## Ca₂RhSnO₆ (P2₁/c, monoclinic)
r²SCAN results
electron effective mass me* at 2° from c: 4.7 mₑ
electron mass parallel to the b-axis: 11 mₑ

## C4H6N6O5 (P21)
r²SCAN+rVV10 results
electron mass parallel to the b-axis: 21 mₑ

## MgRhF6 (P312)
r²SCAN results
effective mass of conduction electrons within the a–b plane: 24 mₑ

## CsIrTaO₆ (Imma, orthorhombic)
r²SCAN results
electron effective mass along the a axis: 0.62 mₑ
c-axis electron effective mass: 3.4 mₑ
electron mass parallel to the b-axis: 6.9 mₑ

## Na₃TlPa₂Se₆ (C2/m, monoclinic)
r²SCAN+rVV10 results
electron mass parallel to the b-axis: 4.7 mₑ
me* (4° from c*): 5.1 mₑ
electron m* at 4° relative to the a axis: 25 mₑ

## K(O₂)₄ (P1, triclinic)
r²SCAN results
electron m* at 13° relative to the a axis: 5.1 mₑ
me* (10° from c*): 8.4 mₑ
me* (22° from [110]): 14 mₑ

## BiCrPaO₆ (P3̄1c, trigonal)
r²SCAN results
effective mass of conduction electrons within the a–b plane: 12 mₑ
c-axis electron effective mass: 7.3 mₑ

## BaYPuO₆ (P3̄1c, trigonal)
r²SCAN results
effective mass of conduction electrons within the a–b plane: 18 mₑ
c-axis electron effective mass: 28 mₑ

## LaAlIrO6 (P-31c)
r²SCAN results
effective mass of conduction electrons within the a–b plane: 2.7 mₑ
c-axis electron effective mass: 6.7 mₑ

## BaSrMnSe₃ (Pnma, orthorhombic)
r²SCAN+rVV10 results
electron mass parallel to the b-axis: 0.49 mₑ
electron effective mass along the a axis: 0.69 mₑ
c-axis electron effective mass: 0.87 mₑ

## Ta₄Pt₅Ge₅ (I4̄, tetragonal)
r²SCAN results
effective mass of conduction electrons within the a–b plane: 0.88 mₑ
c-axis electron effective mass: 0.35 mₑ

## Ba3Co2O8 (R-3m)
r²SCAN+U results
effective mass of conduction electrons within the a–b plane: 2.2 mₑ
c-axis electron effective mass: 5.4 mₑ

## Cs₂Pt(CN)₄ (Imma, orthorhombic)
r²SCAN results
electron effective mass along the a axis: 0.41 mₑ
electron mass parallel to the b-axis: 1.9 mₑ
c-axis electron effective mass: 2.2 mₑ

## BaCoNbO₅ (C2/c, monoclinic)
r²SCAN+U results
electron m* at 14° relative to the a axis: 10 mₑ
me* (14° from c*): 18 mₑ
electron mass parallel to the b-axis: 24 mₑ

## Na2Tl2PdO6 (C2/m)
r²SCAN results
electron m* at 2° relative to the a axis: 0.47 mₑ
electron mass parallel to the b-axis: 0.50 mₑ
me* (2° from c*): 0.57 mₑ

## CsPbTmBr₆ (P312, trigonal)
r²SCAN+rVV10 results
effective mass of conduction electrons within the a–b plane: 1.5 mₑ
c-axis electron effective mass: 2.1 mₑ

## AgNi₂AsO₆ (R3, rhombohedral)
r²SCAN+U results
effective mass of conduction electrons within the a–b plane: 6.7 mₑ
c-axis electron effective mass: 26 mₑ

## Li₃TbY₂S₆ (C2/m, monoclinic)
r²SCAN results
electron effective mass along the a axis: 0.45 mₑ
electron mass parallel to the b-axis: 0.46 mₑ
out-of-plane (⊥ ab) electron effective mass m*: 0.56 mₑ

## K₂SeCl₈ (C2/m, monoclinic)
r²SCAN+rVV10 results
me* (12° from a*): 0.25 mₑ
electron mass parallel to the b-axis: 16 mₑ
electron effective mass me* at 12° from c: 19 mₑ

## Pr6Ti2O6S7 (P21/m)
r²SCAN results
electron mass parallel to the b-axis: 0.59 mₑ
me* (2° from a*): 1.3 mₑ
electron effective mass me* at 2° from c: 1.9 mₑ

## MnGeOSe (P4/nmm, tetragonal)
r²SCAN+rVV10 results
effective mass of conduction electrons within the a–b plane: 0.80 mₑ
c-axis electron effective mass: 1.7 mₑ

## C₁₆H₁₈ClNO (P1̄, triclinic)
r²SCAN+rVV10 results
me* (5° from a*): 14 mₑ
electron effective mass me* at 2° from c: 28 mₑ

## magnesium selenide (R3̄m, rhombohedral)
r²SCAN+rVV10 results
effective mass of conduction electrons within the a–b plane: 0.24 mₑ
c-axis electron effective mass: 0.32 mₑ

## VSBr (P2₁/m, monoclinic)
r²SCAN+rVV10 results
electron m* at 2° relative to the a axis: 2.8 mₑ
electron mass parallel to the b-axis: 2.8 mₑ
me* (2° from c*): 41 mₑ

## C₂₀H₁₄CuO₁₀ (P1̄, triclinic)
r²SCAN+rVV10 results
electron effective mass along [11̄0]: 4.0 mₑ

## Pb₂SeS (R3̄m, rhombohedral)
r²SCAN+rVV10 results
effective mass of conduction electrons within the a–b plane: 0.18 mₑ
c-axis electron effective mass: 0.17 mₑ

## Li₂ScPuSe₄ (P2/m, monoclinic)
r²SCAN results
electron mass parallel to the b-axis: 7.6 mₑ
electron effective mass me* at 3° from c: 16 mₑ

## BaTa2V2O11 (R-3m)
r²SCAN results
effective mass of conduction electrons within the a–b plane: 0.93 mₑ
c-axis electron effective mass: 2.5 mₑ

## LiCuHfSe3 (P21/m)
r²SCAN results
electron mass parallel to the b-axis: 0.29 mₑ
electron effective mass along the a axis: 0.46 mₑ
out-of-plane (⊥ ab) electron effective mass m*: 8.6 mₑ

## Sr₂Pb₃O₈ (C2/m, monoclinic)
r²SCAN results
electron mass parallel to the b-axis: 0.35 mₑ
me* (16° from [101̄]): 0.40 mₑ
me* (26° from [101]): 0.42 mₑ

## Li₂MgZnF₆ (R3, rhombohedral)
r²SCAN results
effective mass of conduction electrons within the a–b plane: 0.63 mₑ
c-axis electron effective mass: 0.61 mₑ

## PuBr₂Cl₂ (Cmmm, orthorhombic)
r²SCAN+rVV10 results
c-axis electron effective mass: 2.5 mₑ
electron mass parallel to the b-axis: 4.9 mₑ
electron effective mass along the a axis: 8.8 mₑ